Computed values

Q: What does vdW-DF give for In2Ga3N5 (C2)?
A: The volume of the conventional unit cell is 280.7 Å³ and the number of formula units Z is 2.

Q: What does DFT-HSE06 give for WOI2Br (C2/m)?
A: The volume of the conventional unit cell (20 atoms) is 670.0 Å³ and the volume per atom is 33.50 Å³.

Task: estimate the DFT-r2SCAN result for MnFe3PtNi3 (Cm) (remark: not the ground state; doubtful).
Answer: volume of the conventional unit cell 196.8 Å³ and number of formula units Z 2

Q: What does DFT-r2SCAN give for orthorhombic perovskite HoGaO3?
A: The volume of the conventional unit cell (Z = 4) is 216.8 Å³.

Task: estimate the DFT-r2SCAN result for NbPd6Al (P4/mmm).
Answer: volume of the conventional unit cell (Z = 1) 119.0 Å³

Q: What does DFT-r2SCAN give for BaCoIn4 (Pmma)?
A: The volume of the conventional unit cell (Z = 2) is 303.2 Å³.

Q: What does MS-PBEl give for Sr2PtAl (R3m)?
A: The volume of the conventional unit cell (hexagonal axes, Z = 3) is 415.3 Å³ and the volume per atom is 34.61 Å³.

Q: What does DFT-r2SCAN give for KNaSmNbO5 (P4/nmm)?
A: The volume of the conventional unit cell (Z = 2) is 266.0 Å³ and the volume per atom is 14.78 Å³.